Computed values

Compound  Symmetry  Case  Method  Remark  Highest phonon wavenumber at q = 0 (without LO–TO splitting) [cm⁻¹]
Ti4HfC4  I4/m  -  DFT (PBEsol)  without LO-TO splitting  652
B$_{2}$Cu$_{2}$S$_{3}$Se  No. 5  (001) biaxial strain, ε = -1%  DFT (PBEsol)  without LO-TO splitting  663
CoSb2F8  C2/m  -  r²SCAN+U+rVV10  has imaginary modes; without LO-TO splitting  587
CaCo$_{3}$O$_{14}$P$_{4}$  No. 14  -  r²SCAN+U  without LO-TO splitting  1211